tetragonal Y$_{4}$PdZn$_{3}$ (space group P4/mmm, No. 123) was studied in DFT-r2SCAN, where its abs. cross section per particle volume (small sphere in water, 400–700 nm) equals 20 μm²/μm³ and its abs. cross section per particle volume (small sphere in water, 700–1350 nm) equals 7.5 μm²/μm³.

cubic TiNbMoMn (space group F-43m, No. 216) was studied in DFT-r2SCAN, where its abs. cross section per particle volume (small sphere in water, 400–700 nm) equals 12 μm²/μm³ and its abs. cross section per particle volume (small sphere in water, 700–1350 nm) equals 3.4 μm²/μm³.

Within DFT-r2SCAN, tetragonal TaRhPtCu (space group I-4m2, No. 119) is found to have an abs. cross section per particle volume (small sphere in water, 400–700 nm) of 9.4 μm²/μm³ and an abs. cross section per particle volume (small sphere in water, 700–1350 nm) of 4.5 μm²/μm³.

tetragonal Y$_{2}$TiPt$_{3}$Al$_{4}$ (space group P-4m2, No. 115) was studied in DFT-r2SCAN, where its abs. cross section per particle volume (small sphere in water, 400–700 nm) equals 23 μm²/μm³ and its abs. cross section per particle volume (small sphere in water, 700–1350 nm) equals 5.3 μm²/μm³.

Ti5As3N (space group P63/mcm) was studied in DFT-r2SCAN, where its abs. cross section per particle volume (small sphere in water, 400–700 nm) equals 15 μm²/μm³ and its abs. cross section per particle volume (small sphere in water, 700–1350 nm) equals 4.5 μm²/μm³.

Within DFT-r2SCAN, Ba2Pt3AgGe4 (space group P-4m2) is found to have an abs. cross section per particle volume (small sphere in water, 400–700 nm) of 28 μm²/μm³ and an abs. cross section per particle volume (small sphere in water, 700–1350 nm) of 6.0 μm²/μm³.

Within DFT-r2SCAN, hexagonal Sc$_{6}$WBi$_{2}$ (space group P-62m, No. 189) is found to have an abs. cross section per particle volume (small sphere in water, 400–700 nm) of 14 μm²/μm³ and an abs. cross section per particle volume (small sphere in water, 700–1350 nm) of 3.9 μm²/μm³.

tetragonal YAu$_{4}$Zn$_{2}$ (space group I4/mmm, No. 139) was studied in DFT-r2SCAN, where its abs. cross section per particle volume (small sphere in water, 400–700 nm) equals 18 μm²/μm³ and its abs. cross section per particle volume (small sphere in water, 700–1350 nm) equals 5.2 μm²/μm³.

Sc2NbZn6 (space group P6/mmm) was studied in DFT-r2SCAN, where its abs. cross section per particle volume (small sphere in water, 400–700 nm) equals 18 μm²/μm³ and its abs. cross section per particle volume (small sphere in water, 700–1350 nm) equals 6.1 μm²/μm³.

Within DFT-r2SCAN, rhombohedral Ca$_{2}$Ag$_{5}$Zn$_{12}$ (space group R-3m, No. 166) is found to have an abs. cross section per particle volume (small sphere in water, 400–700 nm) of 17 μm²/μm³ and an abs. cross section per particle volume (small sphere in water, 700–1350 nm) of 2.2 μm²/μm³.

YMgPt2Al2 (space group P-3m1) was studied in DFT-r2SCAN, where its abs. cross section per particle volume (small sphere in water, 400–700 nm) equals 25 μm²/μm³ and its abs. cross section per particle volume (small sphere in water, 700–1350 nm) equals 5.2 μm²/μm³.

monoclinic Ca$_{3}$In$_{2}$Sn$_{4}$ (space group C2/m, No. 12) was studied in DFT-r2SCAN, where its abs. cross section per particle volume (small sphere in water, 400–700 nm) equals 11 μm²/μm³ and its abs. cross section per particle volume (small sphere in water, 700–1350 nm) equals 3.3 μm²/μm³.